{"compound": "1L-WSi2N4/1L-PtS2", "method": "r²SCAN+rVV10", "binding energy [meV/Å²]": 18.07, "spacing [Å]": 3.324, "interface dipole [eV]": -0.149}
{"compound": "1L-HfS2/1L-BiTeCl", "method": "r²SCAN+rVV10", "binding energy [meV/Å²]": 10.7, "spacing [Å]": 3.30, "interface dipole [eV]": 0.0354}
{"compound": "1L-Mo0.75W0.25Te2/1L-MoTeSe", "method": "r²SCAN+rVV10", "binding energy [meV/Å²]": 17.5, "spacing [Å]": 3.68, "interface dipole [eV]": -0.112}